Task: estimate the DFT-r2SCAN result for a substitutionally disordered alloy of Ta5Si2.25Ga0.75 [No. 140].
Answer: enthalpy of mixing -24.6 meV/atom, solid-solution interaction parameter W -0.350 eV per shared site, ρ 13.24 g/cc and excess volume relative to Vegard's law 0.0 %

Q: What does r²SCAN+U give for a random alloy of CaV0.75Mn0.25O3 [Pnma]?
A: The enthalpy of mixing is -7.2 meV/atom, the solid-solution interaction parameter W is -0.193 eV per shared site, the net spin magnetic moment per atom is 0.00 μB per atom, the ρ is 4.30 g/cc and the excess volume relative to Vegard's law is 1.6 %.